Computed values

mercury tin selenide (Hg₂SnSe₄) [I-4, #82]; r²SCAN; unit-cell volume (Z = 2) 406.1 Å³
Ni-Au-Sn compound Ni₃Au₃Sn₂ [R-3m, #166]; PBE; cell volume V (hexagonal axes) 401.8 Å³; number of atoms in the cell 24; volume per atom 16.74 Å³
Ni2AuIn [P4/mmm]; r²SCAN; cell volume V (Z = 1) 57.63 Å³
rubidium lithium lutetium chloride (Rb₂LiLuCl₆) [Fm-3m, #225]; r2SCAN+rVV10; cell volume 1048 Å³; number of formula units Z 4
MgAg4As2 [R-3m]; r²SCAN; cell volume V (hexagonal axes) 387.3 Å³; number of atoms in the cell 21
Mg-Pt-Cu-In compound MgPtCuIn [F-43m, #216]; r²SCAN; conventional cell volume 259.7 Å³; number of formula units Z 4
NiAs-type TiAs [P6₃/mmc, #194]; MACE-MPA-0 (machine-learned potential); unit cell volume (4 atoms) 72.34 Å³; volume per atom 18.09 Å³
Li₃PSe₄ [I-42m, #121]; PBEsol; unit-cell volume 363.5 Å³; number of formula units Z 2; volume per atom 22.72 Å³